Simulation summary

Ca2AuO2Br [R-3m] by MACE-MPA-0 (machine-learned potential) → polycrystalline shear modulus in the Voigt-Reuss-Hill approximation 22.24 GPa, Hill Young's modulus EH 59.09 GPa, C11 93.54 GPa, C12 48.19 GPa, C13 31.60 GPa, C33 107.1 GPa
AuLa2 [P-3m1] by r2SCAN → lowest zone-centre optic mode frequency (negative when imaginary) 50.96 1/cm
TlAgSe [P-6m2] by HSE06 → computed minimum direct energy gap 0.32 eV, bandgap calculated with spin–orbit coupling (SOC) 0.00 eV
GaInCu2Se2Te2 (100) surface [C2], 11.8 Å thin film by HSE06 → surface electron affinity (EA) 3.53 eV
Zr4SiN2 [Cmcm] by r2SCAN → shear modulus G 101 GPa, Young's modulus 257 GPa
NaRu2P4O14 [P-1] by r2SCAN → total magnetic moment per atom 0.14 μB per atom
cesium hexafluorobromate [R-3] by r2SCAN → formation energy relative to the convex hull 0.0 meV/atom, E_coh per atom 2.50 eV per atom, D_calc 3.78 g/cm3
Sn2Pd6Sb [P-62m] by r2SCAN → PDOS(EF) of palladium 4d orbitals per eV per atom of Pd 0.13, PDOS(EF) of tin 5s orbitals per eV per atom of Sn 0.052, PDOS(EF) of tin 5p orbitals per eV per atom of Sn 0.27, PDOS(EF) of antimony 5s orbitals per eV per atom of Sb 0.040, PDOS(EF) of antimony 5p orbitals per eV per atom of Sb 0.30